Simulation summary

* AgZnGaSe3 (space group Cm): an optimally tuned hybrid with spin-orbit coupling calculated band gap 1.5 eV
* La4RhSi3 (space group Pmm2): r²SCAN stiffness matrix element C44 26.5 GPa, stiffness matrix element C55 12.9 GPa, stiffness matrix element C66 42.9 GPa